Simulation summary

NiTiTeO6 (space group P-31c) | r²SCAN+U | unit-cell volume (Z = 2) 197.1 Å³